Simulation summary

VCr₅ in No. 65 | r2SCAN | log moment slope with log volume: 1.86 | hydrostatic bulk modulus: 115 GPa
Fe₂CoB₂ in No. 71 | r2SCAN | log moment slope with log volume: 1.17 | hydrostatic bulk modulus: 239 GPa
FeCuSb in No. 129 | r2SCAN | log moment slope with log volume: 0.58 | hydrostatic bulk modulus: 106 GPa
Fe₂Pt₃Al in No. 65 | r2SCAN | log moment slope with log volume: 0.31 | hydrostatic bulk modulus: 213 GPa
TiFePt₂ in No. 139 | r2SCAN | log moment slope with log volume: 0.77 | hydrostatic bulk modulus: 218 GPa
ZrFe₄Zn in No. 216 | r2SCAN | log moment slope with log volume: 1.22
La₃Mg₂Ag in No. 123 | r2SCAN | log moment slope with log volume: 2.74 | hydrostatic bulk modulus: 39.6 GPa
Eu₃In₂P₄ in No. 58 | r²SCAN+rVV10 | log moment slope with log volume: 0.00 | hydrostatic bulk modulus: 51.5 GPa
BaBiCr₂O₈ in No. 12 | r²SCAN+U | log moment slope with log volume: 0.15 | hydrostatic bulk modulus: 59.9 GPa
Fe4Ge in P-1 | r2SCAN | log moment slope with log volume: 0.59 | hydrostatic bulk modulus: 165 GPa
CaLaMgZn in No. 99 | r2SCAN | log moment slope with log volume: 1.68 | hydrostatic bulk modulus: 33.5 GPa
Fe₂NbS₃ in No. 11 | r²SCAN+rVV10 | log moment slope with log volume: 0.47 | hydrostatic bulk modulus: 27.5 GPa
Lu in No. 166 | r2SCAN | log moment slope with log volume: 0.35 | hydrostatic bulk modulus: 46.2 GPa; vs expt.: Lu (hcp, P63/mmc): bulk modulus = 47.6 GPa
LiMgPdSn-type MnCoNiGa | r2SCAN | log moment slope with log volume: 0.39 | hydrostatic bulk modulus: 179 GPa
MnSn₂NbO₈ in No. 65 | r²SCAN+U | log moment slope with log volume: 0.22 | hydrostatic bulk modulus: 211 GPa
ordered MnAs₀.₅P₀.₅ in No. 187 | r2SCAN | log moment slope with log volume: 0.97 | hydrostatic bulk modulus: 73.0 GPa
Ni₅Zn₃ in No. 65 | r2SCAN | log moment slope with log volume: 2.20 | hydrostatic bulk modulus: 180 GPa
GdCuAl₃ in No. 107 | r2SCAN | log moment slope with log volume: 0.04 | hydrostatic bulk modulus: 92.3 GPa
Ca₂MnRh₄As₃ in No. 115 | r2SCAN | log moment slope with log volume: 0.46 | hydrostatic bulk modulus: 128 GPa
Fe₅CuAl₆ in No. 65 | r2SCAN | log moment slope with log volume: 1.13 | hydrostatic bulk modulus: 136 GPa
V8Ir in I4/mmm | r2SCAN | log moment slope with log volume: 15.1 | hydrostatic bulk modulus: 216 GPa
NiSbF in No. 31 | r2SCAN | log moment slope with log volume: 1.14 | hydrostatic bulk modulus: 58.1 GPa
Cr₂FeRhN in No. 25 | r2SCAN | log moment slope with log volume: 1.20 | hydrostatic bulk modulus: 169 GPa
CoAlIrO₆ in No. 163 | r²SCAN+U | log moment slope with log volume: 0.12 | hydrostatic bulk modulus: 148 GPa